Simulation summary

YCu2In3 [P6/mmm] | DFT-r2SCAN | unit cell volume (Z = 1): 122.4 Å³ | volume per atom: 20.40 Å³
α-TiPt | DFT-PBEsol | unit cell volume: 60.37 Å³ | number of atoms in the cell: 4
SiO2 [Ima2] | non-SCC DFTB (tight binding) | volume of the conventional unit cell (Z = 8): 402.5 Å³
Ni2As [Fm-3m] | DFT-PBEsol | unit cell volume (Z = 4): 157.1 Å³
TaNb2W4Cu [R-3m] | HSE12s | unit cell volume (hexagonal axes): 386.0 Å³ | number of atoms in the cell: 24
A-type Pr2O3 [P-3m1] | r²SCANh | conventional cell volume (Z = 1): 79.60 Å³
HgWO4 [I41/amd] | DFT-HSE06 | unit cell volume (Z = 4): 365.8 Å³
W3B2 [C2/m] | DFT-r2SCAN | unit cell volume (Z = 2): 117.3 Å³
EuCdGeSe4 [Ama2] | PBE+D3 | unit cell volume: 736.7 Å³ | number of formula units Z: 4 | volume per atom: 26.31 Å³
Pt2InSi2 [C2/m] | DFT-r2SCAN | volume of the conventional unit cell (10 atoms): 171.4 Å³
Ca2Cu3O5 [Cmmm] | DFT-r2SCAN | cell volume (Z = 2): 236.0 Å³
TaB2 [I41/amd] | DFT-r2SCAN | cell volume V: 109.2 Å³ | number of formula units Z: 4